At the DFT (PBEsol) level, AlScIn2N4 (I4/mmm) (under 8 GPa) shows a frequency of the lowest Γ-point optical mode (negative values denote imaginary frequencies) of -120.7 cm-1. According to r²SCAN+rVV10, UTeO5 (Pbcm) has a theoretical Eg (direct) of 2.30 eV and a theoretical band gap in the presence of spin-orbit coupling of 1.94 eV. At the r2SCAN meta-GGA level, ZrCoNiGaAl4 (I4mm) shows a shear modulus G of 97 GPa and a modulus of elasticity in tension of 232 GPa. According to r2SCAN meta-GGA, colquiriite-type LiCaGaF6 has a specific heat at constant volume at 298 K of 0.807 kJ/(kg K).